Calculated properties

Within dielectric-dependent PBE0, amorphous Hf0.7Al0.3O1.35N0.34 on InP (remark: a learned potential made the glass; this method failed its lab check) is found to have a computed band gap of the dielectric of 4.899 eV.
Within r2SCAN, tantalum dioxide (I4₁/a, tetragonal) is found to have an atomic volume of 11.7 A^3/atom.
YPt₄Ag (F4̄3m, cubic) was studied in r2SCAN, where its 4d-projected electron count per Y site in the occupied bands equals 2.1, its centroid of the occupied Y 4d PDOS (E_F = 0) equals -2.93 eV, its 5d-projected electron count per Pt site in the occupied bands equals 9.0, its centroid of the occupied Pt 5d PDOS (E_F = 0) equals -3.29 eV, its 4d-projected electron count per Ag site in the occupied bands equals 9.8 and its centroid of the occupied Ag 4d PDOS (E_F = 0) equals -4.27 eV.
Within HSE06, EuCl₃·6H₂O (P2/c, monoclinic) is found to have a computed band gap of 3.05 eV.
Within r2SCAN, SrPu(PO4)2 (C2/m) is found to have a computed band gap of 1.28 eV.
Within r2SCAN+U and HSE06, elpasolite Cs₂KCrF₆ is found to have a highest polar LO phonon frequency of 565 cm⁻¹.
substitutional Be on the Si site at the GaP/Si(001) interface (0.84×10¹⁴ atoms/cm²) was studied in r2SCAN, where its segregation energy relative to bulk silicon equals -1.38 eV.
Within PBEsol, thallium hexafluoroantimonate (C2/m, monoclinic) (biaxially strained by +0.5% in the (001) plane) is found to have a maximum first-shell Sb–neighbour separation r_max of 1.910 Å.
Within HSE06, ScB₂YN₄ (Pmm2, orthorhombic) is found to have a computed band gap of 1.27 eV.
Sr2CeMgS5 (Cmc21) was studied in HSE06, where its computed minimum direct band gap equals 2.20 eV, its computed E_g^SOC equals 1.82 eV and its computed direct band gap with SOC equals 2.05 eV.
Within r2SCAN, La3PdSn3Ge2 (P-62m) is found to have a real part of the dielectric constant at a wavelength of 633 nm of -2.2 and an ε_2 at 633 nm of 23.
Rh₄SiP (R3̄m, rhombohedral) was studied in r2SCAN, where its unscreened plasma energy of the conduction electrons equals 7.05 eV, its minimum unscreened ħω_p over polarizations equals 6.95 eV, its lowest-energy plasmon equals 22.29 eV, its −ε_1/ε_2 at 633 nm equals 0.30, its opaque-surface solar absorptance α_sol equals 33 % and its VLT (10 nm film) equals 32 %.
Ca2Ti3O8 (C2/m) was studied in HSE06, where its lattice contribution to the thermal conductivity at room temperature, maximum over all directions (Boltzmann transport, HSE06) equals 3.64 W/mK.
Ba₂ZnSc(BO₃)₃ (P1̄, triclinic) (for T = 600 K) was studied in r2SCAN, where its cubic anharmonic force as a percentage of the harmonic force at classical thermal displacements equals 20, its percent of heat-carrying phonon scattering due to four-phonon processes equals 16 and its tunnelling contribution as a percentage of thermal conductivity equals 34.
TaMnPd₆ (P4/mmm, tetragonal) (at 10 GPa) was studied in PBEsol, where its elastic tensor component C13 equals 204.4 GPa, its elastic tensor component C33 equals 345.6 GPa, its elastic tensor component C44 equals 144.9 GPa, its largest on-site spin moment equals 3.971 μB, its polycrystalline Poisson's ratio ν (Hill average) equals 0.313 and its longitudinal acoustic velocity (polycrystalline average) equals 5.561 km s⁻¹.
Na₃Cd₂AuO₆ (C2/m, monoclinic) was studied in r2SCAN, where its electron density-of-states effective mass equals 2.6 mₑ, its 300 K effective density of conduction-band states N_C equals 1e+20 cm⁻³, its spacing of the two lowest CBs equals 0.32 eV, its hole eff. mass equals 2.3 mₑ, its m_dh* equals 3.6 mₑ and its N_V (300 K) equals 1.7e+20 cm⁻³.
Ca₂Pt (Fm3̄m, cubic) was studied in r2SCAN, where its unscreened plasma energy of the conduction electrons equals 2.59 eV, its lowest-energy plasmon equals 2.92 eV, its width Δ(ħω) of the transparency band above the plasmon equals 0.00 eV, its −ε_1/ε_2 at 633 nm equals 0.59, its opaque-surface solar absorptance α_sol equals 41 % and its VLT (10 nm film) equals 37 %.
Within r2SCAN, the neutral point defect V_{Pd} in orthorhombic palladium monosilicide (Pd-rich) is found to have a ΔE_f of 2.17 eV.
Pt₂RuAl₄ (R3m, rhombohedral) was studied in optB88-vdW, where its computed band gap equals 0.00 eV.
Within r2SCAN, a NaLiZnSe₂(110) slab (C2/m, monoclinic) (15.2 Å slab) is found to have a surface ionisation energy of 5.30 eV.
TiV3O8 (Cc) was studied in r2SCAN+U and HSE06, where its ε(0) equals 18.4.
Within r2SCAN, Co₃NiAl₄ (P4/mmm, tetragonal) is found to have an average Bader charge of Co of -2.05 e, an average Bader charge of Ni of -1.80 e and an average Bader charge of Al of 1.99 e.
Within r2SCAN, Ta₂Ag (C2/m, monoclinic) is found to have an atomic volume of 17.9 A^3/atom.
LuPtSi (Pnma, orthorhombic) was studied in r2SCAN, where its plasma energy equals 4.24 eV, its Fermi velocity v_F (rms) equals 5.90 ×10⁵ m/s, its bulk resistivity × electron mean free path equals 17.0 ×10⁻¹⁶ Ω m², its lowest free-carrier plasma energy equals 3.45 eV, its maximum plasma frequency equals 5.34 eV and its best-axis ρλ equals 10.4 ×10⁻¹⁶ Ω m².